Computed values

r2SCAN+U+rVV10 run on Cr3SBr4Cl3 (space group P3m1) finished: magnetic moment per atom = 0.82 μ_B/atom
r²SCAN run on BaGa2GeTe5 (space group Pm) finished: magnetic moment per atom = 0.00 μ_B/atom
GGA-PBEsol run on K2YCoO4 (space group Pm) finished: magnetic moment per atom = 0.00 μ_B/atom
PBE+U run on Ba2CoCrO5 (space group Ima2) finished: magnetic moment per atom = 0.00 μ_B/atom
r2SCAN+U run on MgCrTi(PO4)3 (space group R3c) finished: magnetic moment per atom = 0.17 μ_B/atom
GGA-PBEsol run on Sc4PdPt2 (space group I4/mmm) (remark: the magnetic order is undecided) finished: magnetic moment per atom = 0.18 μ_B/atom
r²SCAN run on Rb3GdMgHfO6 (space group C2) (remark: the magnetic order is undecided) finished: magnetic moment per atom = 0.58 μ_B/atom
LDA+U run on Eu4PtPd (space group C2/m) finished: magnetic moment per atom = 4.71 μ_B/atom
r2SCAN+U run on Mn3Ta2O8 (space group C2/c) finished: magnetic moment per atom = 0.00 μ_B/atom
r²SCAN run on Mg4PuN5 (space group I4/m) finished: magnetic moment per atom = 0.00 μ_B/atom
r²SCAN run on Ag4Br3F2 (space group C2/c) finished: magnetic moment per atom = 0.00 μ_B/atom
r²SCAN run on V5Cr4Ru (space group P4/mmm) finished: magnetic moment per atom = 0.20 μ_B/atom
r²SCAN run on Mg3FePd12 (space group P4/mmm) finished: magnetic moment per atom = 0.30 μ_B/atom
optB88-vdW run on Ir2Ni8Zn(1 0 0) (space group C2/m), 12.2 Å thin film finished: magnetic moment per atom = 0.30 μ_B/atom
DFT-LDA run on VS2 (space group P63mc) finished: magnetic moment per atom = 0.01 μ_B/atom
PBEsol+SOC run on Zr2VTa (space group R-3m) (remark: not the ground state) finished: magnetic moment per atom = 0.00 μ_B/atom
r2SCANh run on BiMgO3 (space group R3) finished: magnetic moment per atom = 0.00 μ_B/atom
r2SCAN+rVV10 run on Al5AsP4 (space group Cmc21) finished: magnetic moment per atom = 0.00 μ_B/atom
r2SCAN+U+rVV10 run on CrRe2O8 (space group C2/m) finished: magnetic moment per atom = 0.00 μ_B/atom
WC run on FeNbGe2 (space group Pmmn), up-down-up-down spin configuration finished: magnetic moment per atom = 0.00 μ_B/atom
B3PW91 run on α-nickel molybdate, (100)-plane biaxial strain: +0.8% finished: magnetic moment per atom = 0.33 μ_B/atom
r2SCAN+U+rVV10 run on Tl2Cu3(AsF6)F6 (space group R-3m) finished: magnetic moment per atom = 0.11 μ_B/atom
GGA-PBEsol run on Fe3Co4Ge (space group P4/mmm), pressure: 4 GPa finished: magnetic moment per atom = 1.76 μ_B/atom
GGA-PBEsol run on iron(II) selenate (FeSeO4) (space group Pmn2_1), (1 0 0) surface plane, 11.9 Å thin film (remark: not the ground state) finished: magnetic moment per atom = 0.67 μ_B/atom